NiB (nickel boride) (Cmcm, orthorhombic) | r²SCAN | mean interband ε2 from 800 to 2500 nm 22
CsRbLi$_{4}$AsP (Pmm2, orthorhombic) | PET-MAD-S 1.6+D3(BJ) (machine-learned potential) | shear modulus (Hill average) 14.97 GPa | Young's modulus (Hill average) 36.44 GPa | highest zone-centre vibration of the computed cell 479.2 cm⁻¹ | energy of mixing from CsRbLi4As2 and CsRbLi4P2 in the Pmm2 structure 1.669 meV/atom | Poisson's ratio (Hill average) 0.217 | longitudinal speed of sound in a polycrystal 3.713 km/s
ReSSe (F-43m) | MACE-MPA-0 (machine-learned potential) | bulk modulus 97 GPa
Ba2AuN (R-3m) | r2SCAN+rVV10 | vibrational free energy (50 K) 19 meV/atom | vibrational free energy (100 K) 10 meV/atom | vibrational free energy (200 K) -21 meV/atom | vibrational free energy (298 K) -65 meV/atom | vibrational free energy (600 K) -241 meV/atom | vibrational free energy (1000 K) -534 meV/atom
Rb$_{3}$H$_{2}$I (P$\bar{3}$m1, trigonal) | r2SCAN+rVV10 | quadrupole coupling size (I) 165 MHz | highest NQR line (I) 49.4 MHz
solid hydrogen peroxide (HO) (P4$_{1}$2$_{1}$2, tetragonal), under biaxial strain of +2.4% in the (110) plane | r2SCAN+D3(BJ) | lowest optical phonon at the zone centre (negative if imaginary) 91.04 cm⁻¹
Sr$_{2}$AlRuO$_{6}$ (strontium aluminum ruthenium oxide) (Fm$\bar{3}$m, cubic) | r²SCAN | mean on site force constant (Sr) 110 N/m | mean on site force constant (Al) 247 N/m | mean on site force constant (Ru) 611 N/m | mean on site force constant (O) 200 N/m
warwickite-type MgGaO(BO$_{3}$) | r²SCAN | energy above hull 0.0 meV/atom | cohesive energy 5.74 eV/atom | density 4.27 g/cm³
Bi$_{2}$Mo$_{2}$O$_{9}$ (bismuth molybdenum oxide) (P2$_{1}$/c, monoclinic) | PBE0 | calculated band gap 4.71 eV [observed: optical gap 2.7 eV (direct transition assumed, diffuse reflectance Tauc plot)]
AcNiO$_{3}$ (actinium nickel oxide) (Pm$\bar{3}$m, cubic) | r²SCAN | energy of formation -2.48 eV per atom
Im$\bar{3}$m Na (100)/Pm$\bar{3}$m HoTl (100) interface | r2SCAN+rVV10 | work of separation 0.969 J/m² | shortest distance across 3.53 Å | contact potential -0.847 eV
Nb$_{6}$SiSb (F4$_{1}$32, cubic) | r²SCAN | volume 17.5 Å³ per atom